Calculated properties

formula; symmetry; method; remark; result
Mg2Sc2Zr; Fmmm; r²SCAN; -; "conventional cell volume 469.7 Å³; number of atoms in the cell 20"
CaMn2As2; P-3m1; HSE; not the ground state; "conventional cell volume 115.0 Å³; number of formula units Z 1; volume per atom 23.01 Å³"
La3PdPtGe2; C2/c; GGA-PBEsol; -; conventional cell volume (28 atoms) 685.4 Å³
AlInSe4; C2/m; r2SCAN+D3(BJ); -; "conventional cell volume 582.6 Å³; number of atoms in the cell 24"
La2WO5; P4_2/m; r²SCAN; -; conventional cell volume (Z = 4) 489.0 Å³
gamma-TiCu; P4/nmm; r²SCAN; -; "conventional cell volume 56.43 Å³; number of formula units Z 2; volume per atom 14.11 Å³"
L12 Cu3Au; Pm-3m; EAM (force field); -; conventional cell volume (Z = 1) 52.11 Å³
titanyl chloride (TiOCl2); C2/m; r2SCAN+rVV10; -; "conventional cell volume 305.9 Å³; number of atoms in the cell 16"